Formula & Space group & Case & Functional & Remark & Result \\
\hline
InGaZnO4 & No. 10 & V_O defect, ordered alloy & DFT (r2SCAN) & - & metastable ε(+/2+) − E_v 1.68 eV; metastable ε(0/+) − E_v 1.31 eV \\
β-Ga2O3 & C2/m & S on O's site next to interstitial Ga & DFT (r2SCAN) & S_O–Ga_i(+7) may not be converged & metastable ε(6+/7+) − E_v 0.21 eV \\
corundum (Al2O3) & - & C_Al–Ga_Al center & PBE0 & - & metastable ε(0/+) − E_v 5.16 eV \\
AlN & - & C_N–Li_Al center & hybrid DFT (HSE06) & C_N–Li_Al can rearrange into a lower defect & metastable ε(0/+) − E_v 2.06 eV; metastable donor ionization energy (0/+) 3.54 eV; metastable acceptor ionization energy (-/0) 1.06 eV; metastable E_c − ε(-/0) 4.53 eV \\
quartz (SiO2) & No. 154 & N_O–Na_i center & hybrid DFT (HSE06) & the host may rearrange around N_O–Na_i(-2); some electrons of N_O–Na_i(-2) may be the host's own & metastable ε(2-/-) − E_v 6.75 eV; metastable E_c − ε(2-/-) 1.04 eV \\
monoclinic ZrO2 & P21/c & N on O's site next to N on O's site & hybrid DFT (HSE06) & N_O–N_O(+6) may not be converged & metastable ε(5+/6+) − E_v 1.67 eV; metastable E_c − ε(5+/6+) 3.54 eV \\
wurtzite BeO & - & B_Be–V_Be center & hybrid DFT (HSE06) & - & metastable ε(2-/-) − E_v 9.01 eV; metastable E_c − ε(2-/-) 0.56 eV; metastable ε(3-/2-) − E_v 7.66 eV; metastable E_c − ε(3-/2-) 1.92 eV; metastable ε(4-/3-) − E_v 9.48 eV; metastable E_c − ε(4-/3-) 0.10 eV \\
HfZrO4 & No. 7 & Mg_Hf–Si_Hf center, ordered alloy & hybrid DFT (HSE06) & - & metastable ε(2-/-) − E_v 1.31 eV; metastable E_c − ε(2-/-) 4.28 eV; metastable ε(3-/2-) − E_v 5.36 eV; metastable E_c − ε(3-/2-) 0.23 eV \\
4H-SiC & - & C_Si–O_i center & hybrid DFT (HSE06) & C_Si–O_i(+1) can rearrange into a lower defect; C_Si–O_i can rearrange into a lower defect & metastable ε(+/2+) − E_v 0.10 eV; metastable E_c − ε(+/2+) 3.04 eV \\
HfO2 & No. 29 & Ti_Hf–V_Hf center & DFT (r2SCAN) & Ti_Hf–v_Hf can rearrange into a lower defect & metastable ε(3-/2-) − E_v 1.22 eV \\